Simulation summary

Zn<sub>4</sub>SeS<sub>3</sub> (R3m), Se vacancy (V<sub>Se</sub>), defect formation energy minimized over growth conditions by r2SCAN with HSE06 band edges (remark: further charges may be stable) -> E<sub>f</sub>(q = +2, E<sub>F</sub> = E<sub>VBM</sub>) -0.46 eV, E<sub>f</sub>(q = +1, E<sub>F</sub> = E<sub>VBM</sub>) 1.03 eV, E<sub>f</sub>(q = 0, E<sub>F</sub> = E<sub>VBM</sub>) 1.50 eV, E<sub>f</sub>(q = -1, E<sub>F</sub> = E<sub>VBM</sub>) 3.98 eV, E<sub>f</sub>(q = -2, E<sub>F</sub> = E<sub>VBM</sub>) 6.28 eV
cubic Hf<sub>3</sub>N<sub>4</sub> (I-43d), N vacancy (V<sub>N</sub>) by DD-RSH-CAM (remark: further charges may be stable) -> transition level ε(+3/+2) measured from the VBM 0.55 eV, transition level ε(+3/+2) measured down from the CBM 1.33 eV, transition level ε(+2/+1) measured from the VBM 0.81 eV, transition level ε(+2/+1) measured down from the CBM 1.06 eV, transition level ε(+1/0) measured from the VBM 1.87 eV, transition level ε(+1/0) measured down from the CBM 0.00 eV
MgS(100) on a CuBSe<sub>2</sub>(110) substrate by r2SCAN+rVV10 with HSE06 band edges -> valence band discontinuity ΔE<sub>v</sub> (positive if higher in MgS) -1.47 eV, conduction band discontinuity ΔE<sub>c</sub> (positive if higher in MgS) 0.02 eV
In2Al4As3Sb3 (P3m1), Bi substituting for Sb (site 3 of 3), 1 in 12 by HSE06 (remark: doubtful: it includes the strain energy of another functional's geometry) -> substitution energy E<sub>sub</sub> 0.6 eV
Cd<sub>4</sub>SiSe<sub>6</sub> (Cc) by r2SCAN+rVV10 -> density 5.52 g/cm3, decomposition energy (negative if stable) -15 meV per atom, cohesion energy 3.08 eV atom⁻¹; vs lab value: density 5.543 g/cm³ (monoclinic, calculated from X-ray cell)
β-PdCl2 (R-3) by r2SCAN+rVV10 -> conduction-band effective mass parallel to the ab plane 2.7 m_0, conduction-band effective mass along c 1.7 m_0
NbF<sub>5</sub> (C2/m) by r2SCAN+rVV10 -> energy above the hull (EAH) 0.0 meV per atom, cohesion energy 5.23 eV atom⁻¹, density 3.91 g/cm3; vs lab value: density 3.54 g/cm³ (monoclinic, calculated from X-ray cell)
Zn<sub>4</sub>CoMgO<sub>6</sub> (P3) by PBEsol -> density 5.164 g/cm3, mean NN distance 1.966 angstrom, lattice parameter a 5.606 angstrom, unit-cell edge length c 5.207 angstrom, mean bond length between the Co site and its 4 nearest neighbours 1.957 angstrom
K3NpMo2O10 (P-1) by HSE06 -> calculated smallest direct gap 3.96 eV
Ni3Bi2Se2 (C2/m) by r2SCAN -> product of resistivity and electron mean free path along the least favourable axis 32.1 ×10⁻¹⁶ Ω m²
Sr3SiO5 (I4/mcm) by the RPA on formation and cohesion (on r2SCAN's orbitals) -> E<sub>coh</sub> (RPA) 5.63 eV atom⁻¹, ACFDT-RPA formation energy -3.26 eV atom⁻¹
PdGeS4 (P2/m), at 4 GPa by rVV10 (remark: doubtful: it relaxed to a cell whose proportions differ from the given one's by over 8%) -> lowest q = 0 optical phonon frequency ν<sub>opt</sub> (minus sign if imaginary) 118.8 1/cm
Li2O (Fm-3m), at 300 K by r2SCAN -> frequency below which phonons contribute 50% of κ<sub>L</sub> 231 1/cm, frequency below which phonons contribute 90% of κ<sub>L</sub> 430 1/cm
SnInKCl<sub>4</sub> (I4mm) by r2SCAN+rVV10 -> NN In–Cl separation 2.64 angstrom, NN Sn–Cl separation 2.69 angstrom, NN K–Cl separation 3.06 angstrom
AlPd<sub>9</sub>V<sub>2</sub> (P4/mmm) by r2SCAN + spin-orbit coupling -> magnetocrystalline anisotropy K -0.12 MJ/m³, MCA energy -0.064 meV per magnetic atom
NbTiB<sub>2</sub> (Amm2) by r2SCAN -> perceptual lightness L* 75, a* coordinate in CIELAB color space 2, yellowness (b*) 4, CIELAB chroma C* 5
Ir<sub>3</sub>Rh<sub>3</sub>Fe<sub>2</sub> (Pmmm) by r2SCAN -> magnitude of the Fe spin magnetic moment with spin-orbit coupling 3.27 μB
Ga<sub>2</sub>TeSe, neutral Te vacancy (V<sub>Te</sub>) in a sheet, 32-atom supercell, elemental reference states by PET-OMat-S (machine-learned potential) -> formation energy E<sub>f</sub> 2.1 eV
orthorhombic YLaO<sub>3</sub>, O 1s XPS peak by HSE06 -> E<sub>B</sub> measured from E<sub>VBM</sub> 525.84 eV
KTl2AsCl6 (R-3) by r2SCAN+rVV10 -> band center ε_4s − E<sub>VBM</sub> of occupied As states -8.91 eV, arsenic 4p occupation number per atom 2.2, chlorine 3p occupation number per atom 5.4, band center ε_3p − E<sub>VBM</sub> of occupied Cl states -1.99 eV
LaMg2Au4Zn (R-3m) by r2SCAN -> η of the EFG at La 0.00, La NQR frequency ν<sub>NQR</sub> (highest line) 0.464 MHz, V<sub>zz</sub>(Mg) 1.05 ×10²¹ V/m², η of the EFG at Mg 0.00
AgYSb<sub>2</sub> (P4/nmm), (001) surface plane by r2SCAN -> γ<sub>surf</sub> 0.7 J/m^2
LiCsGeF<sub>6</sub> (P312), biaxially strained by +3% in the (0001) plane, cell otherwise fixed by HSE06+BSE -> binding energy E<sub>bind</sub> of the lowest momentum-direct exciton 3.078 eV, E<sub>opt</sub> (first bright exciton) 6.296 eV, n at 589 nm including e–h interaction 1.455
ScRbHBP<sub>2</sub>O<sub>9</sub> (P-1) by r2SCAN -> strongest IR peak position 970 1/cm, intensity of the strongest IR band 1711 km/mol, total IR intensity 12854 km/mol, highest LO frequency of the IR-active modes 3712 1/cm